DFT results

| Crystal | Symmetry | Method | Remark | Result |
|---|---|---|---|---|
| baddeleyite (ZrO2) | - | rigid-ion Morse (force field) | - | cell volume (Z = 4) 141.6 Å³; volume per atom 11.80 Å³ |
| hcp Cd | - | CHGNet 0.3.0 (machine-learned potential) | - | cell volume (2 atoms) 45.26 Å³; volume per atom 22.63 Å³ |
| YIr4Ge6 | I-42m | PET-OMat-S (machine-learned potential) | - | cell volume (Z = 2) 400.9 Å³ |
| H2InBr5 | P1 | rVV10 | - | cell volume (Z = 1) 221.0 Å³ |
| NaCdIn2Sn | P4/nmm | r²SCAN | - | cell volume 280.8 Å³; number of formula units Z 2 |
| CH3F | P2_1/c | r²SCAN+D3(BJ) | - | cell volume (20 atoms) 173.4 Å³; volume per atom 8.668 Å³ |
| Cd3Hg3Se2STe3 | Cm | PET-OMat-S (machine-learned potential) | - | cell volume (24 atoms) 789.0 Å³ |
| Ni5PdCu2 | I4/mmm | PET-OMat-S (machine-learned potential) | - | cell volume 186.0 Å³; number of atoms in the cell 16 |
| KCr3Te3 | P6_3/m | r²SCAN | - | cell volume 384.7 Å³; number of formula units Z 2 |
| SiO2 | P6422 | Tersoff (force field) | - | cell volume 128.5 Å³; number of formula units Z 3 |
| Na8Ta9N18 | C2/m | r²SCAN | - | cell volume 862.4 Å³; number of atoms in the cell 70 |
| Ti3Mo2Ni | P4/mmm | GGA-PBEsol | - | cell volume 87.65 Å³; number of atoms in the cell 6 |
| RhSeSO8 | Cm | r²SCAN+D3(BJ) | doubtful: it relaxed to a cell whose proportions differ from the given one's by over 8% | cell volume 292.5 Å³; number of atoms in the cell 22 |
| ordered Sr0.5Ca0.5S | P4/mmm | r²SCAN | - | cell volume (4 atoms) 102.2 Å³ |
| FeMnPtNi | Pmmm | GGA-PBEsol | not the ground state | cell volume 48.54 Å³; number of atoms in the cell 4 |
| NaClO4 | F-43m | PBE0 | - | cell volume 399.8 Å³; number of formula units Z 4 |